First-principles data

| compound | symmetry | theory | result |
|---|---|---|---|
| Ba₂InTe₅Y | Cmc2₁, No. 36 | PBEsol | cell volume V 1257 Å³; number of atoms in the cell 36 |
| MgSe₄TeZn₄ | Cm, No. 8 | r2SCAN+D3(BJ) | unit cell volume (20 atoms) 482.8 Å³; volume per atom 24.14 Å³ |
| HfS₂Se₂Sn | Cm, No. 8 | r2SCAN+D3(BJ) | unit cell volume 294.7 Å³; number of atoms in the cell 12; volume per atom 24.56 Å³ |
| BaSrTi2O6 | Fm-3m | PBEsol | volume of the conventional unit cell 486.5 Å³; number of atoms in the cell 40; volume per atom 12.16 Å³ |
| AgBr₄CsMg | P2₁/m, No. 11 | r2SCAN+rVV10 | volume of the unit cell 452.1 Å³; number of atoms in the cell 14 |
| BaCoIrO₆ | P312, No. 149 | r2SCAN+U | volume of the conventional unit cell 126.6 Å³; number of formula units Z 1 |
| AgBiO₂ | C2/m, No. 12 | r2SCAN | cell volume V (Z = 4) 295.4 Å³ |
| ZrHfSe4 | I-4m2 | PET-OMAD-S (machine-learned potential) | unit cell volume (12 atoms) 299.0 Å³ |